First-principles data

Crystal; Space group; Theory; Remark; Result
Er2B2O5Cl2; Pbam; r²SCAN; 4f levels left out; "energy above the convex hull 6 meV per atom; mass density 4.34 g/cm^3"
cubic Laves phase HfNi2; -; r²SCAN; -; "5d orbital population per Hf atom (occupied states) 3.2; normalized first moment of the occupied Hf 5d projected density of states about E_F -2.92 eV; 3d orbital population per Ni atom (occupied states) 8.8; normalized first moment of the occupied Ni 3d projected density of states about E_F -2.37 eV"